DFT results

With PBE0, we obtain for Na(ClO4)He4 (F-43m) a volume of the unit cell (40 atoms) of 634.4 Å³ and a volume per atom of 15.86 Å³.